Calculated properties

According to r²SCAN, Y2AlSn [P21/m] has a unit-cell volume of 211.0 Å³, a number of atoms in the cell of 8 and a volume per atom of 26.38 Å³.
At the r²SCAN level, HfW2MoN4 [P-3m1] shows a conventional cell volume (8 atoms) of 83.56 Å³ and a volume per atom of 10.45 Å³.
According to PET-OMAD-S (machine-learned potential), Pd1 Pt1 Zr10 [C2/m] has a unit-cell volume (24 atoms) of 493.7 Å³.
According to HISS, Al2 Pd1 Pt3 Zr2 [P3m1] has a cell volume of 135.6 Å³ and a number of atoms in the cell of 8.
At the r²SCAN level, Co5 Fe1 Ti7 [Cm] (remark: doubtful) shows a cell volume of 350.9 Å³ and a number of atoms in the cell of 26.
At the GGA-PBE level, O2 Ti1 [Pnma] shows a conventional cell volume of 204.6 Å³ and a number of formula units Z of 4.
According to r²SCAN+SOC, Cu1 Pt2 Ti3 [P4/mmm] has a cell volume (6 atoms) of 89.25 Å³ and a volume per atom of 14.87 Å³.
According to EAM (force field), Cu5 Ni1 [C2/m] has a conventional cell volume (12 atoms) of 140.2 Å³.
At the GGA-PBE level, Pb2SeTe [R-3m] shows a volume of the conventional unit cell (hexagonal axes) of 782.7 Å³ and a number of formula units Z of 6.
According to r²SCAN, Mg1 Pd4 Sb1 [C2/m] has a unit cell volume of 193.6 Å³, a number of atoms in the cell of 12 and a volume per atom of 16.13 Å³.
At the r²SCAN level, orthorhombic SnS [Pnma] shows a conventional cell volume of 204.2 Å³ and a number of atoms in the cell of 8.
According to revPBE, Ag1 Ni1 [P$\bar{6}$m2] has a volume of the unit cell of 29.56 Å³ and a number of atoms in the cell of 2.